monoclinic Li5InO4 (space group C2/m); WC; volume of the unit cell 219.2 Å³; number of atoms in the cell 20
tetragonal Zr2AgIn (space group P4/mmm); r2SCAN meta-GGA; cell volume 83.24 Å³; number of formula units Z 1; volume per atom 20.81 Å³
hexagonal TiMoInC (space group P6_3mc); LAK; unit-cell volume (Z = 2) 121.7 Å³; volume per atom 15.22 Å³
triclinic Na3IrB (space group P1); r2SCAN meta-GGA; volume of the conventional unit cell (40 atoms) 936.8 Å³; volume per atom 23.42 Å³
monoclinic AgSb2S3Br (space group P2_1/m); r2SCAN meta-GGA; unit cell volume (14 atoms) 370.4 Å³; volume per atom 26.46 Å³
rhombohedral Sc6TaO12 (space group R-3); DFT (PBEsol); unit cell volume (hexagonal axes) 642.3 Å³; number of atoms in the cell 57; volume per atom 11.27 Å³
YRu3SnSi (space group P-6m2); DFT (PBE); volume of the conventional unit cell (6 atoms) 108.5 Å³; volume per atom 18.09 Å³
Rb2HCl (space group P4/mmm); DFT-LDA; cell volume V (Z = 1) 121.2 Å³
hexagonal K3N (space group P6_3/mmc); DFT-LDA; unit cell volume 184.2 Å³; number of atoms in the cell 8
C13H17FO3S (space group P21); r2SCAN+rVV10; unit cell volume 626.5 Å³; number of formula units Z 2
trigonal Ba2ZnF6 (space group P-3m1); SevenNet-0 (machine-learned potential); cell volume V (9 atoms) 138.0 Å³
2H-Ge; GFN1-xTB (tight binding); volume of the conventional unit cell 97.35 Å³; number of atoms in the cell 4
cubic Nb3Cu (space group Pm-3n); mBEEF; unit cell volume (Z = 2) 130.1 Å³
Ca3YLu2Rh6 (space group Cmmm); HSE06 hybrid DFT; volume of the unit cell (Z = 2) 468.3 Å³; volume per atom 19.51 Å³
tetragonal FeCo2Ni (space group P4/mmm); EAM (force field); conventional cell volume 44.81 Å³; number of atoms in the cell 4
Nb3MoRu2 (space group P4/mmm); WC; cell volume 95.52 Å³; number of atoms in the cell 6; volume per atom 15.92 Å³
TiSi5C6 (space group P3m1); DFT (PBE); volume of the conventional unit cell 131.2 Å³; number of formula units Z 1
monoclinic FeBiP (space group P2_1/c); DFT (PBE); cell volume (12 atoms) 218.6 Å³
rhombohedral MgCoO2 (space group R-3m); PET-OMat-S (machine-learned potential); unit cell volume (hexagonal axes, Z = 3) 116.2 Å³; volume per atom 9.683 Å³
triclinic Si24Se47S (space group P1); rev-vdW-DF2; volume of the unit cell 1995 Å³; number of atoms in the cell 72
orthorhombic ScB3N4 (space group Pmm2); rev-vdW-DF2; unit-cell volume 75.80 Å³; number of formula units Z 1; volume per atom 9.475 Å³
MnCuAu4 (space group P4/mmm); r2SCAN meta-GGA; unit-cell volume (Z = 1) 97.38 Å³; volume per atom 16.23 Å³
MnPtTe2 (space group P-3m1); PET-OMat-S (machine-learned potential); unit cell volume 88.92 Å³; number of atoms in the cell 4; volume per atom 22.23 Å³
monoclinic In7AlN8 (space group Pm); GFN1-xTB (tight binding); volume of the conventional unit cell 267.4 Å³; number of formula units Z 1
monoclinic P3N5 (space group P2_1/c); r2SCAN meta-GGA; volume of the conventional unit cell 367.7 Å³; number of formula units Z 4
tetragonal Ba2HfPbO6 (space group P4/mmm); r2SCAN meta-GGA; unit cell volume 150.7 Å³; number of formula units Z 1
Hf2Ni2Pd2InAl (space group P-4m2); r2SCAN meta-GGA; volume of the conventional unit cell 126.2 Å³; number of atoms in the cell 8; volume per atom 15.77 Å³
hexagonal Ce5Si4 (space group P6/mmm); r2SCAN meta-GGA; cell volume V 443.9 Å³; number of atoms in the cell 18
monoclinic Nb2AsP (space group Cc); MACE-MPA-0 (machine-learned potential); unit cell volume 526.5 Å³; number of formula units Z 8
orthorhombic Ba3HfTi2O9 (space group Cmm2); DFT (PBEsol); cell volume 400.9 Å³; number of atoms in the cell 30
orthorhombic FeP (space group Cmcm); r2SCAN+SOC; cell volume (8 atoms) 87.30 Å³
rhombohedral NaBiCl6 (space group R-3m); r2SCAN meta-GGA; unit-cell volume (hexagonal axes) 801.1 Å³; number of atoms in the cell 24